{"compound": "rhombohedral PdPtZr3Hf3", "space_group": "R3, #146", "method": "PET-OMat-S (machine-learned potential)", "E_form [eV/atom]": -0.42}
{"compound": "orthorhombic GaO", "space_group": "Pbca, #61", "method": "HSE06 hybrid DFT", "computed minimum direct band gap [eV]": 3.11}
{"compound": "monoclinic WLa3O7", "space_group": "P2_1/m, #11", "system": "(12-1) surface plane, outermost layer half a layer of O, subsurface O and O", "method": "r2SCAN+U", "surface energy per unit area [J/m²]": 0.83}
{"compound": "NaEuCoH6", "space_group": "F-43m", "method": "r2SCAN meta-GGA", "Fermi-level DOS projected onto Eu 5d orbitals (per eV per Eu atom)": 0.013, "Fermi-level DOS projected onto Eu 4f orbitals (per eV per Eu atom)": 1.46, "Fermi-level DOS projected onto Co 3d orbitals (per eV per Co atom)": 0.035, "Fermi-level DOS projected onto H 1s orbitals (per eV per H atom)": 0.002}
{"compound": "amorphous germanium-selenium-sulfur (27 at.% Ge, 48 at.% Se and 25 at.% S)", "method": "r2SCAN with HSE06's shift", "remark": "a learned potential made the glass; this method failed a lab check: Tauc gap, between like materials", "computed Tauc optical gap [eV]": 1.916}
{"compound": "Eu4Cd2TlPb", "space_group": "P4/mmm", "method": "r2SCAN meta-GGA", "electric field gradient Vzz at Eu [×10²¹ V/m²]": 1.52, "Eu quadrupolar asymmetry parameter ηQ": 0.41, "modulus of the europium nuclear quadrupole coupling e²Qq/h [MHz]": 33.1, "highest ν_NQR(Eu) [MHz]": 9.64, "electric field gradient Vzz at Tl [×10²¹ V/m²]": -7.50, "Tl quadrupolar asymmetry parameter ηQ": 0.97}
{"compound": "monoclinic Pt3NiW", "space_group": "Cm, #8", "method": "DFT (PBEsol)", "longitudinal acoustic velocity (polycrystalline average) [km s⁻¹]": 4.836, "polycrystalline transverse sound velocity [km s⁻¹]": 2.472, "Debye characteristic temperature from elastic data [K]": 340.8}
{"compound": "bilayer TaPtTe5", "method": "r2SCAN+rVV10", "remark": "this method failed a lab check: work of separation", "work of adhesion (Wad) [J/m²]": 0.317}
{"compound": "triclinic PdTeBr2", "space_group": "P-1, #2", "method": "HSE06+D3", "computed electronic band gap [eV]": 1.61}
{"compound": "trigonal ordered In0.25Ga0.375Al0.375N", "space_group": "P3m1, #156", "method": "r2SCAN meta-GGA", "average electron effective mass [mₑ]": 0.20}
{"compound": "cubic NiAl (110)/tetragonal BaZrN2 (001) interface", "method": "r2SCAN+rVV10", "shortest interatomic distance across the interface [Å]": 1.91, "interface dipole barrier [eV]": 3.31}
{"compound": "orthorhombic GaZn2PtCa", "space_group": "Imm2, #44", "method": "r2SCAN meta-GGA", "remark": "metallic, and in good metals electrons carry most of the heat", "Pugh's ductility index (B/G)": 4.07, "longitudinal speed of sound [km s⁻¹]": 3.70, "transverse sound velocity [km s⁻¹]": 1.59, "average sound speed v_avg [km s⁻¹]": 1.80, "θD [K]": 203, "theoretical minimum κL [W/(m·K)]": 0.55}
{"compound": "ThZr5Ni2", "space_group": "P21/m", "method": "r2SCAN meta-GGA", "E_form [eV/atom]": -0.18}
{"compound": "La2Pd3Zn6", "space_group": "P-62m", "method": "r2SCAN meta-GGA", "DOS at EF [per eV per atom]": 0.51}
{"compound": "BaPtCu4", "space_group": "P-6m2", "method": "HSE06 hybrid DFT", "lowest optical phonon frequency at Γ (imaginary shown as negative) [cm^-1]": 63.34}
{"compound": "orthorhombic Ga5Cu6Zr3", "space_group": "Immm, #71", "method": "r2SCAN meta-GGA", "atomic volume [Å3/atom]": 15.0}
{"compound": "rhombohedral CuSr2O2Br", "space_group": "R-3m, #166", "system": "lithium substitutional on strontium", "method": "r2SCAN with HSE06 band edges", "(0/−1) thermodynamic transition level above the valence band edge [eV]": 1.39, "(0/−1) thermodynamic transition level below the conduction band edge [eV]": 2.80}
{"compound": "orthorhombic Sn4RuLa2", "space_group": "Amm2, #38", "method": "r2SCAN meta-GGA", "elastic constant C11 [GPa]": 114, "elastic constant C12 [GPa]": 42.2, "elastic constant C13 [GPa]": 53.0, "elastic constant C22 [GPa]": 120, "elastic constant C23 [GPa]": 54.3, "elastic constant C33 [GPa]": 88.7}
{"compound": "tetragonal IrBa2O4", "space_group": "I4/mmm, #139", "system": "biaxial ε∥ = +1%, (001) plane", "method": "PET-OMat-S (machine-learned potential)", "atomic volume [Å3/atom]": 16.1}
{"compound": "Rb2MgPo2", "space_group": "Ibam", "method": "r2SCAN+rVV10", "mean atoms-in-molecules (AIM) charge on Rb [e]": 0.77, "mean atoms-in-molecules (AIM) charge on Mg [e]": 1.55, "mean atoms-in-molecules (AIM) charge on Po [e]": -1.55}
{"compound": "orthorhombic CrOF", "space_group": "Pmmn, #59", "method": "r2SCAN+U+rVV10", "conduction-band effective mass along b [mₑ]": 0.61, "conduction-band effective mass along a [mₑ]": 7.0}
{"compound": "tetragonal Ti5Si4 (001)/tetragonal BaNb4O6 (001) interface", "method": "r2SCAN+rVV10", "ideal work of separation (W_sep) [J/m²]": 1.99, "shortest interatomic distance across the interface [Å]": 1.90, "contact potential [eV]": 0.41}
{"compound": "MgNi4O8", "space_group": "Imm2", "method": "r2SCAN+U", "K0 [GPa]": 148}
{"compound": "orthorhombic PtPd5Ti6", "space_group": "Cmmm, #65", "method": "r2SCAN meta-GGA", "density of states at the Fermi energy including spin-orbit interaction [per eV per atom]": 0.78}